First-principles data

CdAuO2 [P-1, #2] / r2SCAN meta-GGA / distance to the next valence band: 0.46 eV
Ag2In3Ga9 [Immm, #71] / r2SCAN meta-GGA / plasma frequency: 6.17 eV / rms Fermi velocity: 9.67 ×10⁵ m/s / resistivity times mean free path: 13.2 ×10⁻¹⁶ Ω m² / lowest plasma frequency: 5.38 eV / highest plasma frequency: 7.02 eV / resistivity times mean free path along best axis: 10.6 ×10⁻¹⁶ Ω m²
LiAlP2S6 [C2] / G₀W₀@r2SCAN / calculated band gap by G0W0: 4.30 eV
AlSiSe [R-3m, #166], for T = 300 K / r2SCAN+rVV10 / lattice thermal conductivity (a): 40 W/(m K) / lattice thermal conductivity (b): 40 W/(m K) / lattice thermal conductivity (c): 2.4 W/(m K)
Ti3GaN [Cmcm, #63] / r2SCAN meta-GGA / density: 5.57 g/cm³ / energy above competing phases: -63 meV/atom / cohesive energy: 5.50 eV/atom / states at Fermi level: 0.57 per eV per atom
V6MoFe [Pm-3] / HSE06 hybrid DFT / calculated band gap: 0.00 eV
MnSn2 [Pnnm] / HSE06 hybrid DFT (remark: not the ground state; doubtful: it relaxed to a cell whose proportions differ from the given one's by over 8%) / magnetic moment: 1.27 μB/atom
Co2IrGa3 [P4/mmm, #123] / r2SCAN meta-GGA / mean interband ε2 from 800 to 2500 nm: 23
β-PbTeO3, neutral O vacancy, O-rich / r2SCAN+rVV10 / formation energy: 2.78 eV
RbPO3 [Pnma] / the Bethe-Salpeter equation (on r2SCAN's bands, from G0W0's gap) / calculated photon energy of the first bright exciton (counted from G0W0's gap): 7.37 eV
Na2Co(SeO4)2·2H2O [P-1, #2] / r2SCAN+U / Neel temperature: 1.5 K / mean field temperature: 6.6 K / Curie Weiss temperature: -6.7 K / magnon bandwidth: 1.2 meV / fastest magnon speed: 0.95 km/s / slowest magnon speed: 0.06 km/s
Zn2SiO4 [I-42m], +0.5% uniaxial strain along [001] / PBE0 / calculated smallest direct gap: 5.866 eV [experimental value: unstrained Zn2SiO4 (willemite, R-3): band gap 5.4 eV]